Calculated properties

Calculations on FePt3Zn2 in P4/mmm with LDA yield a net spin moment of 0.58 μB/atom. Calculations on SZO (001) in Cmcm, #63 (outermost layer O, subsurface Zr2O2, from the bulk band edges) with r2SCAN yield a surface electron affinity of 1.73 eV. With LDA, we obtain for YFe2Sn2 in I4/mmm (on the lattice of YPd2Sn2) a calculated energy band gap of 0.00 eV. Calculations on C18H14O in P21, #4 with r²SCAN+rVV10 yield an average net Bader charge per O atom of -1.21 e. Calculations on CoCaNa2O4 in I-4, #82 with r²SCAN+U shifted to the HSE06 gap yield a refractive index extrapolated to infinite wavelength of 2.00, an ε_inf of 4.00, a refractive index at 589 nm of 2.13, a double refraction at long wavelengths of 0.400, a birefringence value (Δn) at λ = 589 nm of 0.503 and a Vd of 8.2. With r2SCAN, we obtain for In2Sr3 in C2/c, #15 a hyperbolic window width of 0.00 eV and an interband ε2 averaged over 800–2500 nm of 30. With r²SCAN shifted to the HSE06 gap, we obtain for Ca3GaP3 in Pnma a refractive index na at 589 nm of 3.32, a refractive index n along [010] at λ = 589 nm of 3.29 and a refractive index n in the crystallographic c direction at λ = 589 nm of 3.31. With HSE06+SOC, we obtain for ScNbNi2Sn2 in R3m an undoped Seebeck coefficient α at 300 K (scattering rate ∝ DOS) of -480 μV K⁻¹, an undoped Seebeck coefficient α at 600 K (scattering rate ∝ DOS) of -313 μV K⁻¹ and an undoped Seebeck coefficient α at 900 K (scattering rate ∝ DOS) of -234 μV K⁻¹. Calculations on Mn2CrGeN in I4/mcm, #140 with r2SCAN yield a normalized volume derivative of the magnetic moment, (V/M)(dM/dV) of 0.94 and an incompressibility K of 99.4 GPa. With r2SCAN, we obtain for Pb2MgEu in P4/mmm, #123 an imaginary part of the interband dielectric function at 0.5 eV of 127, an imaginary part of the interband dielectric function at 0.75 eV of 91, an imaginary part of the interband dielectric function at 1 eV of 47, an imaginary part of the interband dielectric function at 1.25 eV of 28, an imaginary part of the interband dielectric function at 1.5 eV of 18 and an imaginary part of the interband dielectric function at 2 eV of 12. Calculations on TiSiC2 in P-4m2, #115 with mTASK yield a hole effective mass (harmonic mean over directions) of 0.675 mₑ. Calculations on SnGaOs4W2 in P4/mmm, #123 with LDA yield a near-Fermi-level density of states (DOS, window half-width ≈ 0.4 eV) of 0.720 states/eV per atom. With DD-RSH-CAM, we obtain for PbHgMg4Se4Te2 in Cm, #8 (+3% biaxial strain in the (010) plane, other dimensions held) a calculated minimum direct energy gap of 2.222 eV. With r2SCAN, we obtain for CaTl2P2O6 in R-3m, #166 a CBM effective mass of 0.71 mₑ. With r2SCAN, we obtain for Ir2RuYB in P4/mmm, #123 a volume of 14.7 Å³ per atom. With r2SCAN, we obtain for NbNi4Al in C2/m a free-carrier plasma energy without interband screening of 3.94 eV, a lowest unscreened intraband plasma energy over electric-field directions of 2.88 eV, a lowest volume plasmon energy Ep of 16.02 eV, a solar absorptivity of the opaque material of 45 %, a T_lum (film thickness 10 nm) of 22 % and a hyperbolic window width of 0.00 eV.